{"formula": "ScLaO3", "sg": "No. 164", "xc": "PET-OMat-S (machine-learned potential)", "unit cell volume (10 atoms) [Å³]": 140.0}
{"formula": "TiNbC2", "sg": "No. 123", "xc": "PET-MAD-S 1.6 (machine-learned potential)", "unit cell volume (4 atoms) [Å³]": 43.11, "volume per atom [Å³]": 10.78}